According to HSE06 hybrid DFT, the point defect Au$_{i}$ in amorphous titanium-oxygen (33.3 at.% Ti and 66.7 at.% O) (mean over sites) (remark: this method failed its lab check; a learned potential made the glass) has a trap level E$_t$ − E$_v$ (+3/+2) of 2.07 eV, a trap depth E$_c$ − E$_t$ (+3/+2) of 2.17 eV, a trap level E$_t$ − E$_v$ (+2/+1) of 1.75 eV, a trap depth E$_c$ − E$_t$ (+2/+1) of 2.49 eV, a trap level E$_t$ − E$_v$ (+3/+1) of 1.91 eV and a trap depth E$_c$ − E$_t$ (+3/+1) of 2.33 eV.
At the r²SCAN+rVV10 shifted to the HSE06 gap level, C$_6$H$_{11}$N$_3$O$_3$ [P2$_1$] shows a refractive index along the c axis at 589 nm of 1.59, an index of refraction for b-polarized light (589 nm) of 1.59 and a refractive index n at 589 nm for polarisation normal to (100) of 1.61.
At the r2SCAN meta-GGA level, stannite Cu$_2$HgSiTe$_4$ [I$\bar{4}$2m] (+0.8% uniaxial strain along [100]) shows an atomic volume of 28.1 Å^3/atom.
According to r2SCAN meta-GGA, a neutral Cu vacancy in CuSbSe [Pnma] (24-atom cell) has a mean outward displacement of first-shell atoms from the defect site of -0.055 Å and a maximum host-atom displacement of 0.174 Å.